Simulation summary

formula & space group & case & theory & result \\
\hline
HfGdLiO4 & Pnma & - & PET-OMat, harmonic, on a structure that the potential relaxed and DFT didn't & ratio of the lowest phonon gap's upper edge to its lower (1 if there is no gap) by a learned potential 1; zero-point energy by a learned potential 62.0 meV per atom; vibrational entropy at 298 K by a learned potential 142.8 J/(mol K) \\
Zn4ScGd & P6/mmm & - & r²SCAN & energy above hull 0.0 meV/atom; cohesive energy 2.74 eV/atom; states at Fermi level 0.56 per eV per atom; unenhanced Sommerfeld coefficient 7.86 mJ/(mol K²); density 6.82 g/cm³ \\
TiO & P-62m & -1.6% biaxial strain in the (10-10) plane & PBEsol+DMFT & electronic heat capacity coefficient γ 0.542 mJ/(mol K²) \\
Al9Cr2 & P2_1/c & - & PBEsol+DMFT & electronic heat capacity coefficient γ 26.69 mJ/(mol K²) \\